Simulation summary

vdW-DF-cx gives Li4NaF5 (space group I4/mmm) a cell volume V (20 atoms) of 192.6 Å³ and a volume per atom of 9.630 Å³.
PBE+U predicts that MnP-type CoP has a unit cell volume (Z = 4) of 91.84 Å³.
HSE predicts that Sr2MgS2Br2 (space group I4/mmm) has a unit cell volume (Z = 2) of 379.1 Å³.
r²SCAN gives Co8H (space group P-3m1) a unit cell volume of 87.30 Å³ and a number of atoms in the cell of 9.
revPBE predicts that B1 ZnSe has a unit cell volume (Z = 4) of 158.2 Å³.
HSE gives Zn2VO4 (space group Imma) a unit cell volume (28 atoms) of 296.5 Å³.
r2SCAN+D4 gives Hg2AuTe2F (space group P21) a unit-cell volume of 312.1 Å³ and a number of atoms in the cell of 12.
GGA-PBE predicts that ZnSnP2 (space group P-4m2) has a cell volume V (Z = 1) of 92.83 Å³ and a volume per atom of 23.21 Å³.
HSE gives Ba3Mn2O3S4 (space group P63) a unit cell volume (Z = 2) of 534.4 Å³.
GGA-PBEsol predicts that SnGeO4 (space group I41md) has a unit cell volume of 259.6 Å³ and a number of formula units Z of 4.
SevenNet-0 (machine-learned potential) predicts that In2ScGaAl4O12 (space group P1) has a cell volume V (20 atoms) of 227.5 Å³.
r2SCAN+rVV10 predicts that LiAg2Br3 (space group Cc) has a volume of the conventional unit cell of 662.2 Å³ and a number of atoms in the cell of 24.